Computed values

Co3FeTi4 (P4/mmm, No. 123) / r²SCAN / E_above_hull 0.0 meV/atom / cohesive energy Ec 5.07 eV per atom / DOS(EF) 0.53 per eV per atom / bare electronic specific heat coefficient γ 9.92 mJ/(mol K²) / mass density 6.62 g/cm^3
Al3Pt4MgSr2 (P-4m2, No. 115) / r²SCAN / E_above_hull 3 meV/atom / cohesive energy Ec 4.89 eV per atom / DOS(EF) 0.40 per eV per atom / bare electronic specific heat coefficient γ 9.5 mJ/(mol K²) / mass density 8.75 g/cm^3 / ΔEf with SOC -0.984 eV per atom
CoV6Ge (Pm-3, No. 200) / r²SCAN / E_above_hull 39 meV/atom / cohesive energy Ec 4.81 eV per atom / DOS(EF) 1.25 per eV per atom / bare electronic specific heat coefficient γ 23.52 mJ/(mol K²) / mass density 7.07 g/cm^3
Mn6NdGe6 (P6/mmm, No. 191) / r²SCAN / E_above_hull 90 meV/atom / DOS(EF) 0.35 per eV per atom / bare electronic specific heat coefficient γ 10.7 mJ/(mol K²) / mass density 7.78 g/cm^3 / total mag. moment w/o 4f contribution 0.00 μB per formula unit
Mg6RhPt2 (P-3m1) / r²SCAN / E_above_hull 53 meV/atom / cohesive energy Ec 3.59 eV per atom / DOS(EF) 0.42 per eV per atom / bare electronic specific heat coefficient γ 8.82 mJ/(mol K²) / mass density 7.03 g/cm^3 / ΔEf with SOC -0.567 eV per atom
RuTaSc (I4/mmm, No. 139) / r²SCAN / E_above_hull 78 meV/atom / cohesive energy Ec 6.49 eV per atom / DOS(EF) 0.67 per eV per atom / bare electronic specific heat coefficient γ 4.71 mJ/(mol K²) / mass density 9.41 g/cm^3 / ΔEf with SOC -0.400 eV per atom
Ti3Y (P63/mmc, No. 194) / r²SCAN / E_above_hull 199 meV/atom / cohesive energy Ec 4.34 eV per atom / DOS(EF) 0.90 per eV per atom / bare electronic specific heat coefficient γ 8.52 mJ/(mol K²) / mass density 4.60 g/cm^3
Pt4Rh3Mn2 (C2/m, No. 12) / r²SCAN / E_above_hull 54 meV/atom / cohesive energy Ec 5.40 eV per atom / DOS(EF) 0.97 per eV per atom / bare electronic specific heat coefficient γ 20.61 mJ/(mol K²) / mass density 15.26 g/cm^3 / ΔEf with SOC -0.338 eV per atom